## FeNiSe4 [#14]
r²SCAN and PBEsol+U results
highest LO frequency of the IR-active modes: 295 1/cm

## SnAg4Au [#12]
hybrid DFT (HSE06) results
cell volume per atom: 18.6 A^3/atom

## La8RuIr2Pd [P2/m]
DFT (r2SCAN) results
cell volume per atom: 33.6 A^3/atom

## metacinnabar (HgS), O on the S site (O(S)), x_O = 3.7%
DFT (r2SCAN) results
lattice parameter along the a axis: 5.902 Å
mean distance between the dopant and its 4 nearest neighbours: 2.306 Å
ΔV_atom/V_atom: -1.330 %